At the r²SCAN level, the 193Ir Mössbauer spectrum of Ca2RuIrSi2 (P-4m2) shows an Ir Mössbauer isomer shift with respect to iridium metal of 0.22 mm/s.
According to r²SCAN, Ir-193 Moessbauer spectrometry of Ir2LaScTa (I-4m2) has an Ir Mössbauer isomer shift with respect to iridium metal of 2.64 mm/s.
At the r²SCAN level, Ir-193 Moessbauer spectrometry of CrGaIrO6 (P42nm) shows an Ir Mössbauer isomer shift with respect to iridium metal of 0.18 mm/s.
At the r²SCAN level, the 193Ir Mössbauer spectrum of BaIrSi (Cmce) shows an Ir Mössbauer isomer shift with respect to iridium metal of 0.85 mm/s.